| crystal | symmetry | functional | remark | result |
|---|---|---|---|---|
| Sc6CoAl2 | P-62m | r²SCAN | - | unit cell volume (9 atoms) 188.6 Å³ |
| CoNi3 | Cmmm, no. 65 | r²SCAN | - | unit cell volume 84.64 Å³; number of formula units Z 2 |
| MoWP2Cl2 | P-6m2 | LDA | - | unit cell volume (6 atoms) 98.82 Å³ |
| Ag2HgPbS2TeSe | P1 | GGA-PBEsol | - | unit cell volume (8 atoms) 219.8 Å³ |
| spinel ZnCr2O4 | - | r²SCAN | - | unit cell volume 575.1 Å³; number of atoms in the cell 56 |
| MgGeO2 | Cmc21, no. 36 | MACE-MPA-0 (machine-learned potential) | doubtful: it relaxed to a cell whose proportions differ from the given one's by over 8% | unit cell volume 210.0 Å³; number of formula units Z 4 |
| InSc2N3 | P-3m1, no. 164 | PET-OMAD-S (machine-learned potential) | - | unit cell volume 69.67 Å³; number of formula units Z 1; volume per atom 11.61 Å³ |
| ZrN | P-62m, no. 189 | MS0 | - | unit cell volume (Z = 3) 78.98 Å³ |
| AlMoSiN | P63mc | GGA-PBEsol | - | unit cell volume (8 atoms) 95.11 Å³ |
| Co6NiTa2Si2 | P3m1 | r2SCAN+rVV10 | - | unit cell volume 130.2 Å³; number of formula units Z 1 |
| Cs2Hg3Sn2 | P-43m | GGA-PBE | - | unit cell volume (14 atoms) 616.7 Å³ |
| BaRh2As | R-3m | SG4 | - | unit cell volume (hexagonal axes) 257.3 Å³; number of atoms in the cell 12; volume per atom 21.45 Å³ |